Compound  Space group  Case  Method  V_0 (PBEsol) [A^3/atom]  E_form at the PBEsol level [eV atom⁻¹]  Largest magnetic moment on any atom in GGA-PBEsol [μ_B]
CaFe3Al9  C2/m  compare: mixture  DFT (PBEsol)  14.80  -0.319  1.32